Calculated properties

wurtz-kesterite Ag2ZnSiS4
functional: r²SCAN+rVV10
highest AO figure of merit for longitudinal acoustic waves: 9.40 10⁻¹⁵ s³/kg
largest Brillouin scattering figure of merit n⁷p²/ρv: 466.9 10⁻⁹ m² s/kg
pressure derivative of the average refractive index (dn/dP): 7.13 10⁻³ per GPa
maximum stress-optic constant C: 34.9 per TPa

Ca2La2MgTi3O12 (#1)
functional: r²SCAN+rVV10
highest AO figure of merit for longitudinal acoustic waves: 5.91 10⁻¹⁵ s³/kg
largest Brillouin scattering figure of merit n⁷p²/ρv: 416.7 10⁻⁹ m² s/kg
pressure derivative of the average refractive index (dn/dP): 2.43 10⁻³ per GPa
maximum stress-optic constant C: 7.20 per TPa